Crystal & Theory & Remark & Work of separation [J m-2] \\
\hline
I4/mcm CuAl2(110)/C2/c Nb2O5(100) & r²SCAN+rVV10 & this method failed a lab check: work of separation & 2.06 \\
Fm-3m Pt(111)/Cmcm Ca3VN3(010) & r²SCAN+rVV10 & this method failed a lab check: work of separation & 2.11 \\